Computed values

At the r2SCAN with HSE06 band edges level, Sb-site N (NSb) in half-Heusler DyPtSb shows a zero-phonon line (ZPL) for electron capture at q = 0 of 0.58 eV, a reorganization energy for electron capture by the q = 0 defect of 0.08 eV, a peak photon energy emitted if electron capture by the 0 charge state is radiative of 0.50 eV and a full width at half maximum of the emission band at 300 K for electron capture at charge 0 of 0.15 eV.
According to r2SCAN with HSE06 band edges, N-site As (AsN) in alpha-trisilicon tetranitride (site 6c at 0.0 0.69 0.04) (remark: further charges may be stable) has a zero-phonon line (ZPL) for electron capture at q = +1 of 4.79 eV, a reorganization energy for electron capture by the q = +1 defect of 0.78 eV, a mean phonon energy ħω for electron capture at q = +1 of 79 meV, a lower bound on the Huang–Rhys factor S for electron capture in charge state +1 of 9.9, a classical barrier for nonradiative electron capture in the +1 charge state of 5.11 eV and a peak photon energy emitted if electron capture by the +1 charge state is radiative of 4.00 eV.
At the r2SCAN with HSE06 band edges level, O-site N (NO) in Li₃Zn₂SbO₆ [C2/m] (site 8j at 0.23 0.34 0.74) shows a zero-phonon line (ZPL) for electron capture at q = 0 of 2.57 eV.
At the r2SCAN with HSE06 band edges level, interstitial O in normal spinel Mg2TiO4 [Fd-3m] shows a zero-phonon line (ZPL) for electron capture at q = -1 of 2.43 eV, a reorganization energy for electron capture by the q = -1 defect of 1.31 eV, a mean phonon energy ħω for electron capture at q = -1 of 68 meV, a lower bound on the Huang–Rhys factor S for electron capture in charge state -1 of 19.4, a classical barrier for nonradiative electron capture in the -1 charge state of 0.24 eV and a peak photon energy emitted if electron capture by the -1 charge state is radiative of 1.12 eV.
According to r2SCAN with HSE06 band edges, a Mg-site vacancy (VMg) in β-magnesium sulphate has a zero-phonon line (ZPL) for electron capture at q = -1 of 5.11 eV, a reorganization energy for electron capture by the q = -1 defect of 1.84 eV, a mean phonon energy ħω for electron capture at q = -1 of 93 meV, a lower bound on the Huang–Rhys factor S for electron capture in charge state -1 of 19.8, a classical barrier for nonradiative electron capture in the -1 charge state of 1.45 eV and a peak photon energy emitted if electron capture by the -1 charge state is radiative of 3.27 eV.
According to r2SCAN with HSE06 band edges, a H interstitial (Hᵢ) in Ge(SeO₃)₂ [P2₁/c] has a zero-phonon line for hole capture in charge state 0 of 3.21 eV, a Franck–Condon shift for hole capture at charge 0 of 1.59 eV, an emission peak energy for radiative hole capture in charge state 0 of 1.63 eV and a full width at half maximum of the emission band at 300 K for hole capture at charge 0 of 0.76 eV.
According to r2SCAN with HSE06 band edges, N on O's site in CaCrO4 [I41/amd] has a zero-phonon line (ZPL) for electron capture at q = 0 of 1.13 eV, a reorganization energy for electron capture by the q = 0 defect of 0.60 eV, a mean phonon energy ħω for electron capture at q = 0 of 74 meV, a lower bound on the Huang–Rhys factor S for electron capture in charge state 0 of 8.1, a classical barrier for nonradiative electron capture in the 0 charge state of 0.12 eV and a peak photon energy emitted if electron capture by the 0 charge state is radiative of 0.53 eV.
According to r2SCAN with HSE06 band edges, Mg-site Cr (CrMg) in majindeite (Mg₂Mo₃O₈) (site 2b at 1/3 2/3 0) (remark: further charges may be stable) has a zero-phonon line (ZPL) for electron capture at q = +2 of 1.14 eV, a reorganization energy for electron capture by the q = +2 defect of 0.44 eV, a mean phonon energy ħω for electron capture at q = +2 of 56 meV, a lower bound on the Huang–Rhys factor S for electron capture in charge state +2 of 7.8, a classical barrier for nonradiative electron capture in the +2 charge state of 0.29 eV and a peak photon energy emitted if electron capture by the +2 charge state is radiative of 0.71 eV.
At the r2SCAN with HSE06 band edges level, an O-site vacancy (VO) in δ-BiBO (site 4a at 0.21 0.31 0.54) shows a zero-phonon line for hole capture in charge state 0 of 3.41 eV, a Franck–Condon shift for hole capture at charge 0 of 1.20 eV, an average phonon energy for hole capture in charge state 0 of 66 meV, a ΔE_b (classical, nonradiative hole capture, q = 0) of 1.02 eV, an emission peak energy for radiative hole capture in charge state 0 of 2.21 eV and a full width at half maximum of the emission band at 300 K for hole capture at charge 0 of 0.72 eV.
According to r2SCAN with HSE06 band edges, Co on Zn's site in SrZn2O3 [Immm] (remark: further charges may be stable) has a zero-phonon line for hole capture in charge state 0 of 1.57 eV, a Franck–Condon shift for hole capture at charge 0 of 0.94 eV, an average phonon energy for hole capture in charge state 0 of 57 meV, a lower-bound estimate of the Huang–Rhys parameter S for hole trapping in charge state 0 of 16.6 and an emission peak energy for radiative hole capture in charge state 0 of 0.63 eV.
At the r2SCAN with HSE06 band edges level, O-site N (NO) in K₂CdO₂ [Pbcn] shows a zero-phonon line for hole capture in charge state -1 of 2.31 eV, a Franck–Condon shift for hole capture at charge -1 of 0.67 eV, an average phonon energy for hole capture in charge state -1 of 40 meV, a lower-bound estimate of the Huang–Rhys parameter S for hole trapping in charge state -1 of 16.6, a ΔE_b (classical, nonradiative hole capture, q = -1) of 1.02 eV and an emission peak energy for radiative hole capture in charge state -1 of 1.65 eV.
At the r2SCAN with HSE06 band edges level, Pd on Na's site in Na2PdO2 [Immm] shows a zero-phonon line for hole capture in charge state -1 of 1.77 eV, a Franck–Condon shift for hole capture at charge -1 of 0.37 eV, an average phonon energy for hole capture in charge state -1 of 38 meV and an emission peak energy for radiative hole capture in charge state -1 of 1.40 eV.
According to r2SCAN+rVV10 with HSE06 band edges, In on Rb's site in Cs2RbInP2 [Ibam] has a zero-phonon line (ZPL) for electron capture at q = +1 of 1.11 eV, a reorganization energy for electron capture by the q = +1 defect of 0.33 eV, a mean phonon energy ħω for electron capture at q = +1 of 22 meV, a lower bound on the Huang–Rhys factor S for electron capture in charge state +1 of 15.3, a classical barrier for nonradiative electron capture in the +1 charge state of 0.45 eV and a peak photon energy emitted if electron capture by the +1 charge state is radiative of 0.78 eV.
According to r2SCAN with HSE06 band edges, a Sb-site vacancy (VSb) in lapieite (CuNiSbS₃) has a zero-phonon line (ZPL) for electron capture at q = +1 of 0.72 eV, a reorganization energy for electron capture by the q = +1 defect of 0.15 eV, a mean phonon energy ħω for electron capture at q = +1 of 24 meV, a lower bound on the Huang–Rhys factor S for electron capture in charge state +1 of 6.3, a classical barrier for nonradiative electron capture in the +1 charge state of 0.54 eV and a peak photon energy emitted if electron capture by the +1 charge state is radiative of 0.57 eV.
According to r2SCAN+rVV10 with HSE06 band edges, a Mo-site vacancy (VMo) in 3R-molybdenum(IV) telluride (remark: further charges may be stable) has a zero-phonon line (ZPL) for electron capture at q = 0 of 0.68 eV.
According to r2SCAN with HSE06 band edges, B-site Si (SiB) in Ba₂(BO₃)Br [P3̄m1] has a zero-phonon line for hole capture in charge state 0 of 2.94 eV.